DFT (r2SCAN) predicts that Li2BeF4 (dilithium tetrafluoroberyllate) (R-3, No. 148) has an energy above the convex hull of 0.0 meV per atom, an energy of cohesion of 4.83 eV/atom and a theoretical density of 2.19 g/cm3.
DFT (r2SCAN) predicts that NaAgZr2F11 (P-1) has an energy above the convex hull of 26 meV per atom, an energy of cohesion of 5.03 eV/atom and a theoretical density of 3.87 g/cm3.
DFT (r2SCAN) predicts that CaAg2SnS4 (I222) has an energy above the convex hull of 53 meV per atom, an energy of cohesion of 3.67 eV/atom, a theoretical density of 4.40 g/cm3 and a SOC-corrected formation energy of -0.801 eV/atom.
r2SCAN+rVV10 predicts that Na4NdSm3Se8 (R-3m, No. 166) has an energy above the convex hull of 1 meV per atom and a theoretical density of 5.20 g/cm3.